FeLi3K2O4 [P2_1/c, No. 14], at 300 K; r2SCAN+U; phonon thermal conductivity in the a direction inside one 100 nm grain 1.8 W m-1 K-1; b-axis κ_ph within one 100 nm crystallite 1.5 W m-1 K-1; c-axis lattice thermal conductivity of a single 100 nm grain 1.6 W m-1 K-1
h-InYO3; r2SCAN+rVV10; total magnetic moment per atom 0.00 Bohr magnetons per atom